With r2SCAN, we obtain for La2AgAlS5 in Cmc21 a largest longitudinal e of 0.40 C/m², a largest longitudinal d of 9.5 pC/N, a largest shear d of 17.3 pC/N, a size of hydrostatic d of 2.6 pC/N, a largest longitudinal g of 54.5 mV m/N and a largest thickness coupling k2 of 1.1 %.
Calculations on TiVO3 in R3c with r2SCAN+U and HSE06 yield a largest longitudinal e of 3.17 C/m², a largest longitudinal d of 13.4 pC/N, a largest shear d of 26.8 pC/N, a size of hydrostatic d of 9.0 pC/N, a largest longitudinal g of 41.8 mV m/N and a largest thickness coupling k2 of 10.5 %.
Calculations on HgZnTe2 in Pmn21 with r2SCAN+rVV10 and r2SCAN yield a largest longitudinal e of 0.09 C/m², a largest longitudinal d of 2.4 pC/N, a largest shear d of 6.4 pC/N, a size of hydrostatic d of 1.1 pC/N, a largest longitudinal g of 19.6 mV m/N and a largest thickness coupling k2 of 0.1 %.
Calculations on LaTiSbO6 in P312 with r2SCAN yield a largest longitudinal e of 0.15 C/m², a largest longitudinal d of 0.2 pC/N, a largest shear d of 4.9 pC/N, a size of hydrostatic d of 0.0 pC/N, a largest longitudinal g of 0.8 mV m/N and a largest thickness coupling k2 of 0.0 %.
Calculations on Cu2CdGeSe2S2 in Fmm2 with r2SCAN yield a largest longitudinal e of 0.28 C/m², a largest longitudinal d of 3.3 pC/N, a largest shear d of 6.2 pC/N, a size of hydrostatic d of 1.5 pC/N, a largest longitudinal g of 29.6 mV m/N and a largest thickness coupling k2 of 0.6 %.
Calculations on Al2Se2S in Imm2 with r2SCAN+rVV10 and r2SCAN yield a largest longitudinal e of 0.26 C/m², a largest longitudinal d of 4.3 pC/N, a largest shear d of 10.4 pC/N, a size of hydrostatic d of 1.0 pC/N, a largest longitudinal g of 68.0 mV m/N and a largest thickness coupling k2 of 1.3 %.
With r2SCAN+rVV10 and r2SCAN, we obtain for BaSr2CaSb2O in I4mm a largest longitudinal e of 1.08 C/m², a largest longitudinal d of 26.8 pC/N, a largest shear d of 29.4 pC/N, a size of hydrostatic d of 13.2 pC/N, a largest longitudinal g of 173 mV m/N and a largest thickness coupling k2 of 15.3 %.
With r2SCAN+rVV10 and r2SCAN, we obtain for AgCd2InS4 in Cm a largest longitudinal e of 0.51 C/m², a largest longitudinal d of 12.4 pC/N, a largest shear d of 20.6 pC/N, a size of hydrostatic d of 1.3 pC/N, a largest longitudinal g of 123 mV m/N and a largest thickness coupling k2 of 3.1 %.
With r2SCAN, we obtain for BaNb2O6 in C2221 a largest longitudinal e of 0.15 C/m², a largest longitudinal d of 1.5 pC/N, a largest shear d of 4.4 pC/N, a size of hydrostatic d of 0.0 pC/N, a largest longitudinal g of 3.8 mV m/N and a largest thickness coupling k2 of 0.0 %.
With r2SCAN, we obtain for LaGeBO5 stillwellite in P31 a largest longitudinal e of 0.27 C/m², a largest longitudinal d of 2.2 pC/N, a largest shear d of 4.5 pC/N, a size of hydrostatic d of 0.8 pC/N, a largest longitudinal g of 21.6 mV m/N and a largest thickness coupling k2 of 0.3 %.
Calculations on YSc3(BO3)4 in R32 with r2SCAN yield a largest longitudinal e of 0.61 C/m², a largest longitudinal d of 7.3 pC/N, a largest shear d of 21.1 pC/N, a size of hydrostatic d of 0.0 pC/N, a largest longitudinal g of 60.0 mV m/N and a largest thickness coupling k2 of 1.1 %.
Calculations on RhSi3P3 in P21 with r2SCAN yield a largest longitudinal e of 0.04 C/m², a largest longitudinal d of 0.2 pC/N, a largest shear d of 0.9 pC/N, a size of hydrostatic d of 0.2 pC/N, a largest longitudinal g of 1.3 mV m/N and a largest thickness coupling k2 of 0.0 %.